- SrSn2As2(0001) (R-3m) on Cu(111) (Fm-3m): r²SCAN+rVV10 work of separation 1.37 J/m², shortest distance across 2.71 Å, contact potential -1.01 eV
- La3FeGa5 (space group P-62m): r²SCAN states at the Fermi level 0.48 per eV per atom